Simulation summary

Formula, Space group, Functional, Remark, Total spin moment per formula unit [μB]
Y2Bi12PtRuO24, R-3, DFT-r2SCAN, -, 0.00
MnOs6Al5, Cmmm, DFT-r2SCAN, another spin order may be lower, 2.16